First-principles data

Fe2CoNi (space group No. 225) by SevenNet-l3i5 (machine-learned potential) → unit cell volume (Z = 4) 172.0 Å³
NbWMo2 (space group P4/mmm) by MACE-MPA-0 (machine-learned potential) → unit cell volume (Z = 1) 65.78 Å³
Ra2Ba3Ge3 (space group I4cm) by r2SCAN meta-GGA → unit cell volume 1267 Å³, number of formula units Z 4
LaIn3 (space group No. 221) by r2SCAN meta-GGA → unit cell volume 108.3 Å³, number of formula units Z 1
RbNaCaH4 (space group No. 107) by r2SCAN meta-GGA → unit cell volume (14 atoms) 264.6 Å³, volume per atom 18.90 Å³
Ti4As4TeSe3 (space group C2) by PET-MAD-S 1.6 (machine-learned potential) → unit cell volume 451.4 Å³, number of formula units Z 2
1T-platinum diselenide by r2SCAN+D4 → unit cell volume 64.68 Å³, number of formula units Z 1
Ru2CoNiSi8 (space group No. 160) by PET-OMat-S (machine-learned potential) → unit cell volume (hexagonal axes) 509.8 Å³, number of formula units Z 3
Ag3Sn5P6 (space group No. 217) by HSEsol → unit cell volume (Z = 4) 1254 Å³, volume per atom 22.39 Å³
spinel MgRh2O4 (space group No. 227) by r2SCAN meta-GGA → unit cell volume (Z = 8) 623.8 Å³, volume per atom 11.14 Å³
CaPdAs2 (space group No. 63) by PET-OMat-S (machine-learned potential) → unit cell volume (16 atoms) 339.2 Å³
CsPdS (space group No. 12) by r2SCAN+rVV10 → unit cell volume (12 atoms) 346.7 Å³, volume per atom 28.89 Å³
RuIr2Si6 (space group No. 139) by PET-OMat-S (machine-learned potential) → unit cell volume (18 atoms) 280.7 Å³
Ti4Ta3VC8 (space group No. 12) by DFT (PBE) → unit cell volume 335.3 Å³, number of atoms in the cell 32
In3SeS (space group No. 10) by DFT-LDA → unit cell volume (10 atoms) 241.6 Å³
CaCuBi (space group P63/mmc) by r2SCAN meta-GGA → unit cell volume 149.0 Å³, number of formula units Z 2
Mg2ZnO3 (space group P21/m) by r2SCAN meta-GGA → unit cell volume (12 atoms) 113.2 Å³
Al2In2PAs3 (space group No. 38) by DFT (PBEsol) → unit cell volume 395.2 Å³, number of formula units Z 2, volume per atom 24.70 Å³
La2Ag4TlCd (space group No. 123) by DFT (PBE) → unit cell volume (8 atoms) 193.2 Å³, volume per atom 24.15 Å³
CuAu-ordered GaAlN2 by MACE-MPA-0 (machine-learned potential) → unit cell volume 44.62 Å³, number of formula units Z 1, volume per atom 11.16 Å³
BaCaCl4F16 (space group No. 82) by r2SCAN+rVV10 → unit cell volume 617.3 Å³, number of formula units Z 2
chalcopyrite magnesium silicon nitride by PET-OMat-S+D3(BJ) (machine-learned potential) → unit cell volume 168.6 Å³, number of atoms in the cell 16
wurtzite lithium fluoride (space group No. 186) by DFT (PBEsol) → unit cell volume 39.91 Å³, number of atoms in the cell 4, volume per atom 9.978 Å³
Y4Sb3S (space group No. 65) by r2SCAN+rVV10 → unit cell volume (16 atoms) 439.0 Å³
YCo2P2 (space group I4/mmm) by SevenNet-l3i5 (machine-learned potential) → unit cell volume 139.5 Å³, number of atoms in the cell 10
CdI2-type magnesium iodide by HSE06+D3 → unit cell volume 96.78 Å³, number of atoms in the cell 3
YIn3AlN5 (space group No. 160) by optB86b-vdW → unit cell volume (hexagonal axes, 30 atoms) 455.6 Å³
Cs2K3O (space group No. 71) by DFT (PBEsol) → unit cell volume 701.0 Å³, number of atoms in the cell 12
Y4GaGe3 (space group No. 25) by r2SCAN meta-GGA → unit cell volume (8 atoms) 183.8 Å³, volume per atom 22.98 Å³
Ga4BP5 (space group No. 160) by r2SCAN+SOC → unit cell volume (hexagonal axes) 556.4 Å³, number of atoms in the cell 30
La2ScTiO6 (space group P21/c) by HSE06 hybrid DFT → unit cell volume (20 atoms) 257.2 Å³, volume per atom 12.86 Å³
CdZn2Te3 (space group No. 119) by Stillinger-Weber (force field) → unit cell volume 361.8 Å³, number of atoms in the cell 12, volume per atom 30.15 Å³